epsilon-iron monosilicide was studied in DFT (PBEsol), where its cell volume V equals 85.53 Å³ and its number of formula units Z equals 4.

Pa(BH4)4 [No. 121] was studied in r2SCAN meta-GGA, where its unit cell volume (42 atoms) equals 296.5 Å³.

Within PBE+D3(BJ), lithium metaarsenite [No. 156] is found to have a cell volume of 51.83 Å³ and a number of formula units Z of 1.

Within DFT (PBEsol), Ta7Zn6 [R-3m] is found to have a unit-cell volume (hexagonal axes) of 605.8 Å³, a number of formula units Z of 3 and a volume per atom of 15.53 Å³.

Ca3Ag2Zn2P4 [No. 164] was studied in r2SCAN meta-GGA, where its conventional cell volume equals 222.6 Å³, its number of atoms in the cell equals 11 and its volume per atom equals 20.24 Å³.

RbNaO [No. 129] was studied in r2SCAN meta-GGA, where its volume of the conventional unit cell equals 106.6 Å³ and its number of atoms in the cell equals 6.

neodymium oxytungstate [No. 19] was studied in r2SCAN+U, where its volume of the conventional unit cell equals 513.0 Å³, its number of atoms in the cell equals 36 and its volume per atom equals 14.25 Å³.

gamma-germanium nitride [No. 227] was studied in r2SCAN meta-GGA, where its volume of the conventional unit cell (56 atoms) equals 554.5 Å³.